According to r²SCAN shifted to the HSE06 gap, rhombohedral Pr3GdAl4O12 (space group R32, #155) has a static refractive index n(0) of 1.97, an electronic dielectric constant of 3.89, a real part of the complex refractive index at 589 nm of 2.00, a long-wavelength refractive-index anisotropy of 0.027, a birefringence at 589 nm of 0.028 and an Abbe number Vd of 54.
At the r²SCAN+rVV10 level, monoclinic C10H13ClN2O4S (space group C2/m, #12) shows a distance to the convex hull of 241 meV atom⁻¹, a cohesive energy of 4.62 eV/atom and a theoretical density of 1.56 g/cm3.
At the r²SCAN shifted to the HSE06 gap level, triclinic Na6Mo10O33 (space group P-1, #2) shows a static refractive index n(0) of 2.06, an electronic dielectric constant of 4.25, a real part of the complex refractive index at 589 nm of 2.13, a long-wavelength refractive-index anisotropy of 0.086, a birefringence at 589 nm of 0.087 and an Abbe number Vd of 22.
According to DFT-HSE06, orthorhombic PbLuCuSe3 (space group Cmcm, #63) has a calculated bandgap of 1.85 eV.